Calculated properties

We ran PBEsol on YScAu2Ge2 (No. 156) (biaxially strained by +0.8% in the (0001) plane) and found that its lowest optical phonon frequency at Γ (imaginary shown as negative) is 69.76 1/cm.
When Ba3GaGe3 (No. 44) is calculated with r2SCAN, the modulus of elasticity in shear is 24.3 GPa, the E-modulus is 59.8 GPa, the ν is 0.23, the volumetric mass density is 5.39 g cm⁻³, the inverse volume compressibility is 36.7 GPa and the elastic anisotropy index Aᵁ is 0.58.
We ran optB88-vdW on CsRbCa2Sb2 (No. 99) and found that its calculated energy band gap is 1.6 eV.
When Y3Ni2Si2 (No. 71) is calculated with r2SCAN, the reflectivity for light of wavelength 450 nm is 38 %, the reflectivity for light of wavelength 550 nm is 51 %, the reflectivity for light of wavelength 633 nm is 54 % and the reflectivity for light of wavelength 650 nm is 55 %.
We ran r²SCAN+rVV10 on BeZnGe2As4 (No. 82) and found that its modulus of elasticity in shear is 51 GPa and its E-modulus is 125 GPa.
We ran r2SCAN on the (100) surface of Ti2C (Pnma) (5.0 Å film) and found that its workfunction is 2.8 eV.
When HfCuZn6 (No. 123) is calculated with TASK, the calculated energy band gap is 0.0 eV.
When Sc6SiTe5 (No. 12) is calculated with r2SCAN, the stiffness coefficient c11 is 106 GPa, the stiffness coefficient c12 is 32.7 GPa, the stiffness coefficient c13 is 40.3 GPa, the stiffness coefficient c22 is 105 GPa, the stiffness coefficient c23 is 41.4 GPa and the stiffness coefficient c33 is 98.9 GPa.
When LaCuO3 (11-20) [R-3c] on a ZnS (110) [F-43m] substrate is calculated with r²SCAN+rVV10 with HSE06 band edges (remark: this method failed a lab check: a barrier's change between two metals on one substrate), the n-SBH is 2.95 eV and the p-SBH is 0.451 eV.
When Tl2Ce2MnSe6 (C2/m) is calculated with r²SCAN+rVV10, the volume magnetization μ_0M is 0.18 T.
We ran LDA on Al4S4SeTe (No. 12) and found that its harmonic mean of the directional hole effective masses is 0.952 m0.
We ran r²SCAN+rVV10 on C12H6O2Br4 (No. 5) and found that its H–O nearest-neighbor distance is 0.98 Å, its C–H nearest-neighbor distance is 1.08 Å, its C–O nearest-neighbor distance is 1.34 Å, its nearest-neighbour spacing d(C–C) is 1.38 Å and its C–Br nearest-neighbor distance is 1.89 Å.